First-principles data

With GGA-PBEsol, we obtain for cubic perovskite CaSnO3 (space group Pm-3m) a volume of the unit cell (5 atoms) of 65.12 Å³.
With LDA, we obtain for trigonal Ba2Rh (space group P-3m1) a volume of the unit cell of 112.6 Å³ and a number of atoms in the cell of 3.
Calculations on rhombohedral Tb2Fe3Al (space group R-3m) with r²SCAN yield a volume of the unit cell (hexagonal axes, 18 atoms) of 312.8 Å³.
With PET-MAD-S 1.6 (machine-learned potential), we obtain for Pb3Sn2S5 (space group C2/m) a volume of the unit cell (20 atoms) of 520.0 Å³.
Calculations on tetragonal Ta4NbC5 (space group I4/m) with r²SCAN yield a volume of the unit cell of 222.8 Å³, a number of formula units Z of 2 and a volume per atom of 11.14 Å³.
With r²SCAN+rVV10, we obtain for HgTiI3 (space group P-6c2) a volume of the unit cell of 409.7 Å³, a number of formula units Z of 2 and a volume per atom of 40.97 Å³.
With GGA-PBE, we obtain for tetragonal YAg2 (space group I4/mmm) a volume of the unit cell of 130.1 Å³, a number of atoms in the cell of 6 and a volume per atom of 21.69 Å³.
Calculations on Hf3S (space group I-4) with SevenNet-l3i5 (machine-learned potential) (remark: doubtful) yield a volume of the unit cell (Z = 8) of 612.1 Å³.
With PET-OMAD-S (machine-learned potential), we obtain for beta-molybdenum digermanide a volume of the unit cell (6 atoms) of 88.82 Å³.
Calculations on CuAu-ordered copper indium telluride (space group P-4m2) with HSE yield a volume of the unit cell of 122.2 Å³ and a number of atoms in the cell of 4.
Calculations on orthorhombic Zr4NiPd3P4 (space group Fmm2) with r²SCAN+rVV10 yield a volume of the unit cell (Z = 4) of 913.0 Å³.
With r²SCAN, we obtain for Ti17Si7 (space group I422) a volume of the unit cell (48 atoms) of 756.0 Å³.
Calculations on tetragonal Sc2CoIr (space group P4/mmm) with r²SCAN yield a volume of the unit cell of 64.28 Å³ and a number of formula units Z of 1.
Calculations on β-silicon nitride with GGA-PBE yield a volume of the unit cell of 148.7 Å³ and a number of atoms in the cell of 14.
With GGA-PBEsol, we obtain for cubic cesium cadmium chloride a volume of the unit cell of 141.3 Å³ and a number of atoms in the cell of 5.
With PBE+D3, we obtain for B2 ScIr (space group Pm-3m) a volume of the unit cell (2 atoms) of 32.50 Å³.
With MACE-MPA-0 (machine-learned potential), we obtain for tetragonal TiPtAuZn (space group I-4m2) (remark: doubtful: it relaxed to a cell whose proportions differ from the given one's by over 8%) a volume of the unit cell (Z = 2) of 127.1 Å³.
With rVV10, we obtain for monoclinic ScBi2SbSe2Te4 (space group Pm) a volume of the unit cell of 324.7 Å³ and a number of atoms in the cell of 10.
With GGA-PBEsol, we obtain for Pb2TiMoO6 (space group P4/mmm) a volume of the unit cell (Z = 1) of 122.8 Å³ and a volume per atom of 12.28 Å³.
With SevenNet-l3i5 (machine-learned potential), we obtain for cubic perovskite lanthanum aluminate a volume of the unit cell (Z = 1) of 55.34 Å³.
With GGA-PBEsol, we obtain for tetragonal SrPtZn (space group P4/nmm) a volume of the unit cell (Z = 2) of 133.1 Å³.
With BLYP, we obtain for Be3Al2Si6O18 (space group P6/mcc) a volume of the unit cell (Z = 2) of 703.5 Å³.
Calculations on hexagonal Ti8Nb (space group P6/mmm) with GGA-PBEsol yield a volume of the unit cell of 149.8 Å³, a number of formula units Z of 1 and a volume per atom of 16.64 Å³.
With HSE, we obtain for monoclinic Ag4BeGe2S7 (space group Cc) a volume of the unit cell of 1180 Å³, a number of atoms in the cell of 56 and a volume per atom of 21.08 Å³.
With r²SCAN, we obtain for trigonal Mn3O(CN2)2 (space group P-3m1) a volume of the unit cell of 111.1 Å³ and a number of atoms in the cell of 10.
With GGA-PBEsol, we obtain for B20 cobalt monosilicide a volume of the unit cell (8 atoms) of 84.39 Å³.
With GGA-PBE, we obtain for Ge2SSe (space group R-3m) a volume of the unit cell (hexagonal axes) of 256.3 Å³ and a number of atoms in the cell of 12.
Calculations on monoclinic Tl2CoF6 (space group C2/m) with r²SCAN+U yield a volume of the unit cell (Z = 2) of 250.7 Å³ and a volume per atom of 13.93 Å³.
Calculations on tetragonal Bi2OS2 (space group P4/nmm) with PET-OMat-S+D3(BJ) (machine-learned potential) yield a volume of the unit cell of 216.1 Å³ and a number of formula units Z of 2.
With optPBE-vdW, we obtain for tetragonal AuCu2PS4 (space group I-42m) a volume of the unit cell of 306.1 Å³ and a number of formula units Z of 2.
With HSE, we obtain for monoclinic germanium phosphide (space group C2/m) (remark: it relaxed far from the starting structure) a volume of the unit cell of 575.8 Å³, a number of formula units Z of 12 and a volume per atom of 23.99 Å³.
With r²SCAN+rVV10, we obtain for hexagonal LiBeB3N4 (space group P63/mmc) a volume of the unit cell (Z = 2) of 163.3 Å³.